| Crystal | Symmetry | System | Method | Result |
|---|---|---|---|---|
| hexagonal Zn3PtIr2Zr3 | P-62m | - | r2SCAN | Zr 4d PDOS at E_F (states/eV/Zr atom) 1.07; Ir 5d PDOS at E_F (states/eV/Ir atom) 0.40; Pt 5d PDOS at E_F (states/eV/Pt atom) 0.18; Zn 3d PDOS at E_F (states/eV/Zn atom) 0.013 |
| rhombohedral Na4Fe2P3O12 | R-3c | - | r2SCAN with spin–orbit coupling | iron orbital moment m_orb for S ∥ c 0.006 μ_B; Fe orbital moment for magnetization along the a axis 0.044 μ_B |
| hexagonal SrBaAs2 | P-62m | (11-20) slab, terminated by a half-occupied layer of Sr, with 2 Ba beneath, from the bulk band edges | HSE06 | surface ionisation energy 2.82 eV |
| hexagonal WTaSe4 | P-6m2 | - | r2SCAN+rVV10 | ρ × λ (worst axis) 351 ×10⁻¹⁶ Ω m²; spin polarization of the current -8 % |